1. LaRhPoO6 in P312: PBEsol (remark: doubtful) one-third of the trace of the high-frequency dielectric tensor 12.57, n_avg (long-wavelength limit, mean over directions) 3.545
2. Li2Mg4BeSe6 in I-4: HSEsol theoretical electronic band gap 3.11 eV
3. Sc5RhAu4 (110) in P4/mmm, 7.0 Å film: LDA (remark: doubtful: it includes the strain energy of another functional's geometry) surface energy per unit area 1.56 J/m²
4. Ca2Pd3GaSi4 (001) in P-4m2, top layer Pd, then 2 Si: r2SCAN workfunction 4.46 eV